* YHfZr₂N₄ [R3m]: a learned potential, quasi-harmonic to first order, on a structure that the potential relaxed and DFT didn't direction-averaged linear CTE at 300 K (MLIP) 6.3 ×10⁻⁶ K⁻¹, average coefficient of linear thermal expansion between 300 and 1000 K from a machine-learned interatomic potential 7.3 ×10⁻⁶ K⁻¹, average Grüneisen parameter at 300 K from a machine-learning potential 1.73, thermal pressure coefficient at 300 K from a machine-learning potential 4.57 MPa/K, αa(300 K) from a machine-learned interatomic potential 6.1 ×10⁻⁶ K⁻¹, MLIP-predicted axial thermal expansion coefficient αb at 300 K 6.1 ×10⁻⁶ K⁻¹